First-principles data

[HSE] tetragonal Au3Ag5(1 0 0) surface [#119], 8.1 Å film: average DOS within approximately ±0.2 eV of the Fermi level = 0.270 states/eV per atom
[HSE] BaZnSnSi2 [I-4m2], on the lattice of BaZnAlSi2: average DOS within approximately ±0.2 eV of the Fermi level = 0.440 states/eV per atom
[AM05] cubic Laves phase NbCr2: average DOS within approximately ±0.2 eV of the Fermi level = 1.179 states/eV per atom
[GGA-PBEsol] rhombohedral La2PtSe(11-20) surface [#166], 12.4 Å film: average DOS within approximately ±0.2 eV of the Fermi level = 0.637 states/eV per atom
[AM05] Ba2Ag4InSi3 [P-4m2]: average DOS within approximately ±0.2 eV of the Fermi level = 0.478 states/eV per atom
[SCAN] D022 TaAl3 [#139], +2% biaxial strain in the (001) plane: average DOS within approximately ±0.2 eV of the Fermi level = 0.157 states/eV per atom, average vF = 3.200 10⁵ m/s, strain-induced change in total energy = 12.48 meV per atom, direction-averaged in-plane stress σip (positive for tension) = 6.113 GPa
[LDA] La2TiTe [R-3m], on the lattice of La2IrTe: average DOS within approximately ±0.2 eV of the Fermi level = 1.602 states/eV per atom, average vF = 2.188 10⁵ m/s, spin polarisation near the Fermi level = 36.50 %, maximum local spin moment = 0.996 Bohr magnetons
[r2SCAN+SOC] cubic HfIr [#221], on the lattice of TiIr: average DOS within approximately ±0.2 eV of the Fermi level = 0.775 states/eV per atom